{"formula": "TiVSi2", "sg": "P4/mmm, No. 123", "xc": "MACE-MPA-0 (machine-learned potential)", "volume of the conventional unit cell [Å³]": 60.04, "number of atoms in the cell": 4, "volume per atom [Å³]": 15.01}
{"formula": "MnCoPd2Ni8", "sg": "P-1", "xc": "SevenNet-l3i5 (machine-learned potential)", "volume of the conventional unit cell [Å³]": 141.1, "number of atoms in the cell": 12, "volume per atom [Å³]": 11.76}